{"compound": "PdGd", "space_group": "Cmcm", "method": "r2SCAN", "absorption of a small sphere in water (400 to 700 nm) [μm²/μm³]": 20, "absorption of a small sphere in water (700 to 1350 nm) [μm²/μm³]": 7.3}
{"compound": "Pd₁₄NiMg", "space_group": "Amm2", "method": "r2SCAN", "formation energy [eV/atom]": -0.1}
{"compound": "AuCu₃BaTe₂(013) surface", "space_group": "P2₁/m", "method": "r2SCAN", "surface energy [J/m2]": 0.5}
{"compound": "Sn₂ZrO₆", "space_group": "P2₁/c", "method": "r2SCAN+rVV10", "volume [Å³/atom]": 12}
{"compound": "RhLa₂Ge₆", "space_group": "P-3m1", "method": "r2SCAN", "plasma frequency [eV]": 4.34, "rms Fermi velocity [×10⁵ m/s]": 7.04, "resistivity times mean free path [×10⁻¹⁶ Ω m²]": 19.5, "lowest plasma frequency [eV]": 3.65, "highest plasma frequency [eV]": 4.64, "resistivity times mean free path along best axis [×10⁻¹⁶ Ω m²]": 17.6}
{"compound": "ZnAgF₅", "space_group": "P2₁/c", "method": "r2SCAN", "formation energy [eV/atom]": -1.7}
{"compound": "NiTl₂O₄", "space_group": "Ima2", "method": "r2SCAN+U shifted to the HSE06 gap", "calculated onset above band gap [eV]": 0.25, "onset of direct absorption at 10 per μm [eV]": 2.57, "direct absorption at 589 nm [per μm]": 5.8, "efficiency of an ideal solar cell 0.5 μm thick by direct absorption [%]": 21.9}
{"compound": "LiBaSb", "space_group": "P63/mmc", "method": "r2SCAN + spin-orbit coupling", "remark": "The undoped crystal's own electrons and holes change the coefficient by 10 μV/K or more up to 10¹⁸ per cm³ at 900 K, and the second set's often at heavier doping and lower temperature too. Those values hang on the gap, and on giving electrons and holes the same relaxation time. r2SCAN usually makes a gap too narrow. HSE06 gives these bands a gap of 1.04 eV", "undoped Seebeck coefficient (600 K) [μV/K]": -16, "undoped Seebeck coefficient (900 K) [μV/K]": -30}
{"compound": "TiAl2 on AlGaN2(000-1)", "method": "r2SCAN with HSE06 band edges", "remark": "this method failed its lab check", "electron barrier [eV]": 1.20, "hole barrier [eV]": 2.99}
{"compound": "GaZn₂Zr", "space_group": "P6₃/mmc", "method": "r2SCAN", "formation energy [eV/atom]": -0.2}
{"compound": "InAl₂B₂As₅", "space_group": "Cm", "method": "PET-MAD-S 1.6 (machine-learned potential)", "longitudinal speed of sound in a polycrystal [km/s]": 5.675, "transverse speed of sound in a polycrystal [km/s]": 3.374, "elastic Debye temperature [K]": 411.4}
{"compound": "Ba2PtAs2", "space_group": "C2/m", "method": "r2SCAN+rVV10", "plasma frequency [eV]": 2.20, "rms Fermi velocity [×10⁵ m/s]": 3.74, "resistivity times mean free path [×10⁻¹⁶ Ω m²]": 44.1, "lowest plasma frequency [eV]": 0.82, "highest plasma frequency [eV]": 3.45, "resistivity times mean free path along best axis [×10⁻¹⁶ Ω m²]": 21.1}
{"compound": "In₁₁Sr₃", "space_group": "Immm", "method": "r2SCAN", "elastic constant (C44) [GPa]": 10.9, "elastic constant (C55) [GPa]": 18.9, "elastic constant (C66) [GPa]": 13.1}
{"compound": "Y₂C₃ (110)/BaS₃ (001) interface", "method": "r2SCAN+rVV10 with HSE06 band edges", "remark": "this method failed a lab check: a barrier's change between two metals on one substrate", "electron barrier [eV]": 0.39, "hole barrier [eV]": 2.06}
{"compound": "2H-LiNbSe2", "space_group": "P63/mmc", "system": "carriers: holes", "method": "HSE06 with spin-orbit coupling where it matters, at 300 K", "density-of-states mass of the holes in HSE06 [mₑ]": 0.61}
{"compound": "rock-salt TiO", "method": "MACE-MPA-0 (machine-learned potential)", "longitudinal speed of sound in a polycrystal [km/s]": 7.541, "transverse speed of sound in a polycrystal [km/s]": 3.593, "elastic Debye temperature [K]": 564.9, "experiment": "Debye temperature 612 K (cubic)"}
{"compound": "TiMnO₃", "space_group": "C2/m", "method": "r2SCAN+U", "electron mass (along b) [m_e]": 1.0, "electron mass (at 8° from c) [m_e]": 4.1, "electron mass (at 8° from the normal to the bc plane) [m_e]": 13}
{"compound": "SnCdAsP", "space_group": "I2₁2₁2₁", "method": "r2SCAN + spin-orbit coupling", "remark": "The undoped crystal's own electrons and holes change the coefficient by 10 μV/K or more up to 10¹⁸ per cm³ at 600 K and up to 10¹⁹ at 900 K, and the second set's often at heavier doping and lower temperature too. Those values, of which some even have their sign reversed, hang on the gap, and on giving electrons and holes the same relaxation time. r2SCAN usually makes a gap too narrow. HSE06 gives these bands a gap of 0.75 eV", "undoped Seebeck coefficient with scattering by density of states (300 K) [μV/K]": -624, "undoped Seebeck coefficient with scattering by density of states (600 K) [μV/K]": -290, "undoped Seebeck coefficient with scattering by density of states (900 K) [μV/K]": -182}
{"compound": "SnVHf₂S₈", "space_group": "P2/m", "system": "freestanding sheet, 2-layer slab", "method": "r2SCAN+D3(BJ)", "cleavage energy [J/m2]": 0.3}
{"compound": "NbGaO₄", "space_group": "F-43m", "system": "under uniaxial strain of -0.75% in the [110] direction", "method": "N12", "energy relative to the unstrained cell [meV/atom]": 0.254, "uniaxial stress, positive in tension [GPa]": -0.377}
{"compound": "SnTaSe₂", "space_group": "P6₃/mmc", "method": "LDA", "remark": "doubtful", "density of states within about 0.4 eV of the Fermi level [states/eV per atom]": 0.417}
{"compound": "Ca(HSeO₃)₂·H₂O", "space_group": "P-1", "system": "valence-band holes", "method": "r2SCAN + spin-orbit coupling", "remark": "The holes are so heavy that they may hop rather than move in bands, which the calculation assumes", "highest power factor over relaxation time (300 K) [×10¹⁰ W/(m K² s)]": 6.3, "highest power factor over relaxation time (600 K) [×10¹⁰ W/(m K² s)]": 5.3, "highest power factor over relaxation time (900 K) [×10¹⁰ W/(m K² s)]": 5.2}
{"compound": "Sn₄Pd₈Sc₃Y", "space_group": "R-3m", "method": "r2SCAN", "permittivity at 633 nm (ε1)": -4.5, "permittivity at 633 nm (ε2)": 12}
{"compound": "SnZnSiO₅", "space_group": "Pnna", "method": "r2SCAN+rVV10", "calculated band gap [eV]": 2.5}
{"compound": "Mn₂CrSi₆", "space_group": "C222", "method": "r2SCAN", "mean Bader charge (Cr) [e]": 0.44, "mean Bader charge (Mn) [e]": 0.17, "mean Bader charge (Si) [e]": -0.13}
{"compound": "gamma-BeLi₂SiO₄", "system": "conduction electrons", "method": "r2SCAN + spin-orbit coupling", "highest power factor over relaxation time (300 K) [×10¹⁰ W/(m K² s)]": 3.1, "highest power factor over relaxation time (600 K) [×10¹⁰ W/(m K² s)]": 8.7, "highest power factor over relaxation time (900 K) [×10¹⁰ W/(m K² s)]": 16}
{"compound": "Pm (0001) covered by CuTe (001)", "method": "r2SCAN+rVV10", "work of separation [J/m²]": 2.05, "shortest distance across [Å]": 3.11, "contact potential [eV]": 1.33}
{"compound": "CuSeO₄(10-1) surface", "space_group": "P2₁/m", "system": "outermost layer a half layer of Cu, subsurface O, from the bulk band edges", "method": "HSE06", "surface electron affinity [eV]": 5.1}
{"compound": "Zn2TeS", "space_group": "Cm", "method": "r2SCAN", "electronic permittivity": 6.77, "ionic permittivity": 3.25, "refractive index": 2.60, "birefringence": 0.019, "reflectance below the gap": 0.198, "electronic polarisability [Å³ per formula unit]": 14.9}
{"compound": "La8CoRuPt2", "space_group": "P2/m", "method": "r2SCAN", "elastic constant (C46) [GPa]": 6.4}
{"compound": "RhZrSb", "space_group": "F-43m", "method": "optB88-vdW", "volume [Å³/atom]": 21}
{"compound": "La5In2Te2", "space_group": "Cmce", "method": "r2SCAN+rVV10", "elastic constant (C11) [GPa]": 87.2, "elastic constant (C12) [GPa]": 30.7, "elastic constant (C13) [GPa]": 32.6, "elastic constant (C22) [GPa]": 81.8, "elastic constant (C23) [GPa]": 33.5, "elastic constant (C33) [GPa]": 82.1}